Ir1 La1 Si1 (P2₁3, no. 198), at p = 1 GPa / DFT-PBEsol / density of electronic states g(E) within roughly 0.4 eV on either side of the Fermi level 0.402 states/eV per atom
Ag1 Br6 Fr2 Mo1 (Fm3̄m, no. 225) / optPBE-vdW / lowest Γ-point phonon frequency excluding acoustic modes (imaginary reported as negative) 26.59 1/cm
Ag1 Cu2 F8 Pd1 (C2/m, no. 12) / r2SCAN+U / number of 4d electrons per silver atom in filled states 9.4 / mean energy of the filled silver 4d states measured from the Fermi level -2.69 eV / number of 3d electrons per copper atom in filled states 9.1 / mean energy of the filled copper 3d states measured from the Fermi level -3.74 eV / number of 4d electrons per palladium atom in filled states 8.2 / mean energy of the filled palladium 4d states measured from the Fermi level -1.97 eV
B1 H4 In1 (P4₂/nmc, no. 137), (110) facet / DFT-r2SCAN (remark: perhaps lowered by a distortion) / surface energy σ 0.0 J/m2